In3AsSb2 (space group P3m1), neutral Sb-on-As antisite, 24-atom supercell | PBEsol | mean outward shift of the defect site's first shell of neighbours 0.120 Å | largest shift of a host atom 0.166 Å
GaInO3 (space group R-3), neutral In-on-Ga antisite, 40-atom supercell | PBE | mean outward shift of the defect site's first shell of neighbours 0.115 Å | largest shift of a host atom 0.150 Å
ordered SrZr0.5Ti0.5O3 (space group I4/m), neutral vacant Sr site, 40-atom supercell | r2SCAN | mean outward shift of the defect site's first shell of neighbours 0.117 Å | largest shift of a host atom 0.232 Å
Ni3CdO4 (space group Pm-3m), neutral vacant Cd site, 32-atom supercell | PBEsol | mean outward shift of the defect site's first shell of neighbours -0.068 Å | largest shift of a host atom 0.129 Å